r2SCAN0 predicts that trigonal AlBe2RbF8 in P-3 has a formation energy from the elements of -3.7 eV per atom.